At the r2SCAN + SOC level, orthorhombic Co1 Pd1 Rh1 in Cmcm shows a magnetocrystalline anisotropy constant of 2.08 MJ/m³, an E$_{MCA}$ of 0.52 meV per magnetic atom, a μ₀H_a of 5.2 T, a dimensionless magnetic hardness (κ) of 1.62, a BH_max limit of 198 kJ/m³ and a net spin magnetization of 1.00 T.
According to r²SCAN, orthorhombic In1 Ni2 Pr1 in Pmma has an elastic shear modulus of 35.3 GPa, a Young's modulus E of 93.3 GPa, a Poisson's ratio σ of 0.32, a mass per unit volume of 8.19 g cm⁻³, a bulk modulus B of 87.1 GPa and an A$_U$ of 3.1.
At the r²SCAN level, orthorhombic Ga5 Pd4 Y2 in Fmmm shows an Y-4d N(E$_F$) per eV per Y atom of 0.43, a Pd-4d N(E$_F$) per eV per Pd atom of 0.15, a Ga-4s N(E$_F$) per eV per Ga atom of 0.025 and a Ga-4p N(E$_F$) per eV per Ga atom of 0.24.
According to r2SCAN+rVV10 with HSE06 band edges, V$_\text{W}$ in I-Cu$_2$WS$_4$ in I$\bar{4}$2m (at the chemical potential limit most favorable to the defect) (remark: further charges may be stable) has a formation energy in the 0 charge state with the Fermi level at the valence band maximum of 2.12 eV, a formation energy in the -1 charge state with the Fermi level at the valence band maximum of 3.69 eV and a formation energy in the -2 charge state with the Fermi level at the valence band maximum of 5.96 eV.
At the HSE06 + SOC level, electron transport in tetragonal In2 S2 Te1 in I4$_1$md shows a largest ratio of power factor to scattering time at 900 K with a thermopower of at least 100 μV/K in magnitude of 9.7 ×10¹⁰ W/(m K² s).
According to r2SCAN+rVV10, the Ir$_3$Si(101)/Mg(10$\bar{1}$0) interface has an ideal work of separation of 3.42 J m-2, a shortest interatomic distance across the interface of 2.51 Å and a work function difference (Ir$_3$Si minus Mg) of 1.51 eV.
At the r2SCAN+U level, monoclinic Ba1 Ca1 F7 Fe1 in P2/c shows a net spin moment of 0.00 Bohr magnetons per atom.
At the r2SCAN + SOC level, tetragonal Fe1 Mn2 N2 in I4/mmm shows a m$_{orb}$(Mn) for M ∥ c of -0.004 μB, a m$_{orb}$(Fe) for M ∥ c of 0.092 μB, a m$_{orb}$(N) for M ∥ c of -0.004 μB, a m$_{orb}$(Mn) for M ∥ a of -0.002 μB, a m$_{orb}$(Fe) for M ∥ a of 0.024 μB and a m$_{orb}$(N) for M ∥ a of 0.001 μB.
According to r²SCAN, monoclinic Cu2 Ga2 S3 Te1 in C2 (T = 600 K) has a 3rd-order/2nd-order force ratio in percent for thermal displacements with classical statistics of 30, a percentage contribution of four-phonon processes to the scattering of heat-carrying phonons of 21 and an off-diagonal contribution to lattice thermal conductivity in percent of 5.
According to r2SCAN+rVV10, orthorhombic Ga1 La2 Ni1 in Amm2 has a volume per atom of 24.6 Å³ per atom.
At the r²SCAN level, orthorhombic Cr2 Fe1 in Fmmm shows a slope of ln(magnetic moment) vs. ln(volume) of 1.57 and a bulk modulus B of 86.3 GPa.
According to r²SCAN, Ba2Sr3Mg3 in Immm has a net magnetization of 0.001 T and a spin polarization at E$_F$ of -21 %.